Sr$_{4}$Ca$_{3}$Sn$_{3}$N$_{2}$ [Cmmm] was studied in DFT-r2SCAN, where its unscreened plasma energy of free electrons equals 1.55 eV, its least unscreened plasma energy over polarisations equals 0.58 eV, its lowest plasmon equals 7.34 eV, its sunlight absorbed by an opaque piece equals 62 %, its daylight through a 10 nm film equals 37 % and its width of hyperbolic range equals 0.00 eV.
A Nb$_{\mathrm{Sn}}$ center in ZnSnSbAs [Cc] was studied in r²SCAN+rVV10 with HSE06 band edges, where its zero phonon line (hole capture at charge -1) equals 0.33 eV, its relaxation energy (hole capture at charge -1) equals 0.08 eV, its emission peak if radiative (hole capture at charge -1) equals 0.24 eV and its emission width at 300 K (hole capture at charge -1) equals 0.16 eV.
Within BEEF-vdW, CrNi2Pd [P4/mmm] is found to have a volume of 12.7 Å³ per atom.
Hafnium hopping between interstitial positions in zinc-blende gallium arsenide [F$\bar{4}$3m] (charge state +1, unpaired electrons: 3) was studied in DFT-r2SCAN (remark: The search reached its limit of time before it had tried every likely hop, so a lower path is likelier than usual; If the spin changes on the way, to 1 unpaired electrons, the barrier in r2SCAN could be as low as 0.88 eV), where its migration barrier (in all three dimensions) equals 1.72 eV.
Within DFT-r2SCAN, RuSn$_{3}$Pb$_{5}$ [Amm2] (remark: doubtful: the cell and its end members may not have kept one structure) is found to have an energy of mixing from RuSn8 and RuPb8 in the P-62m structure of 8.559 meV/atom.
CaGdON [P4/mmm] was studied in r²SCAN shifted to the HSE06 gap, where its computed onset above band gap equals 0.00 eV, its onset of direct absorption at 10 per μm equals 2.41 eV, its direct absorption at 589 nm equals 8.3 per μm and its efficiency of an ideal solar cell 0.5 μm thick by direct absorption equals 25.9 %.
Re$_{3}$Fe$_{7}$Ni$_{2}$Pd$_{2}$ [P4mm] (with the lattice vectors of Mn$_{3}$Fe$_{7}$Ni$_{2}$Pd$_{2}$) was studied in DFT-HSE06, where its net moment equals 1.59 μB per atom.
Pd$_{7}$InSe$_{2}$ [I4/mmm] was studied in DFT-r2SCAN, where its interband ε2 (3 eV) equals 9.3 and its interband ε2 (5 eV) equals 5.1.
N on O's site next to Sr on La's site in hexagonal La2O3 [P-3m1] was studied in DFT-HSE06 (remark: the host may rearrange around N_O–Sr_La(+1)), where its net spin moment (charge +1) equals 1 μB.
La$_{2}$ScZnO [P4/mmm] was studied in DFT-r2SCAN, where its resistivity times mean free path along worst axis equals 20.0 ×10⁻¹⁶ Ω m² and its spin polarisation of current equals -8 %.
Within DFT-HSE06, NdMoO$_{4}$ [P2$_{1}$/c] (remark: 4f levels left out) is found to have a computed band gap of 1.48 eV.
Cs$_{2}$Hg$_{3}$Sn$_{2}$S$_{8}$ [P$\bar{1}$] was studied in r²SCAN+rVV10, where its hole mass (at 6° from a) equals 0.71 m_e, its hole mass (at 18° from the normal to the ac plane) equals 3.1 m_e and its hole mass (at 19° from c) equals 7.4 m_e.